At the DD-r2SCANH with spin-orbit coupling level, ZnAlON (R3m) shows an energy by which the lowest direct gap exceeds the band gap with the DD-r2SCANH functional of 0.00 eV.
According to DD-r2SCANH, thortveitite (Sc2Si2O7) (No. 12) has an energy by which the lowest direct gap exceeds the band gap with the DD-r2SCANH functional of 0.20 eV.
At the DD-r2SCANH with spin-orbit coupling level, TiSeO4 (Pna21) shows an energy by which the lowest direct gap exceeds the band gap with the DD-r2SCANH functional of 0.00 eV.
At the DD-r2SCANH level, Sc4Al4O11 (P1) shows an energy by which the lowest direct gap exceeds the band gap with the DD-r2SCANH functional of 0.12 eV.
At the DD-r2SCANH with spin-orbit coupling level, ZnBeTe2 (No. 26) shows an energy by which the lowest direct gap exceeds the band gap with the DD-r2SCANH functional of 0.31 eV.
At the DD-r2SCANH with spin-orbit coupling level, KBaAsO4 (No. 62) shows an energy by which the lowest direct gap exceeds the band gap with the DD-r2SCANH functional of 0.00 eV.